Computed values

- bismuth copper sulfide BiCu₅S₄ (Pmmn): r²SCAN principal EFG component V_zz at the Bi site 35.6 ×10²¹ V/m², η_Q(Bi) 0.37, Bi quadrupolar coupling constant C_Q (absolute value) 363 MHz, highest zero-field quadrupole resonance frequency of the Bi nuclei 59.9 MHz